Simulation summary

- PtCu3Zn4 [Pmma]: DFT (r2SCAN) interband ε2 (3 eV) 6.0, interband ε2 (5 eV) 6.9